Al1 Bi2 O6 Sc1 (space group R3, No. 146), under biaxial strain of +1.5% in the (0001) plane | PET-OMAD-S (machine-learned potential) | volume per atom: 12.5 Å³/atom